Simulation summary

| compound | space group | method | result |
|---|---|---|---|
| Ga5Ag2 | R-3m, no. 166 | r²SCAN | E_above_hull 168 meV per atom; atomization energy per atom 2.69 eV atom⁻¹; DOS at EF 0.34 per eV per atom; unenhanced Sommerfeld coefficient γ 5.67 mJ/(mol K²); mass density 7.49 g/cm^3 |
| Sc2CoIr5B2 | P4/mbm | r²SCAN | E_above_hull 17 meV per atom; atomization energy per atom 6.83 eV atom⁻¹; DOS at EF 0.26 per eV per atom; unenhanced Sommerfeld coefficient γ 6.1 mJ/(mol K²); mass density 14.24 g/cm^3; spin-orbit-corrected formation energy per atom -0.734 eV atom⁻¹ |
| Al4Pt3RuLa2 | P-4m2, no. 115 | r²SCAN | E_above_hull 28 meV per atom; atomization energy per atom 5.64 eV atom⁻¹; DOS at EF 0.58 per eV per atom; unenhanced Sommerfeld coefficient γ 13.6 mJ/(mol K²); mass density 9.24 g/cm^3; spin-orbit-corrected formation energy per atom -1.076 eV atom⁻¹ |
| CoFeBaAs2 | I-4m2, no. 119 | r²SCAN | E_above_hull 48 meV per atom; atomization energy per atom 4.08 eV atom⁻¹; DOS at EF 0.39 per eV per atom; unenhanced Sommerfeld coefficient γ 4.55 mJ/(mol K²); mass density 6.43 g/cm^3 |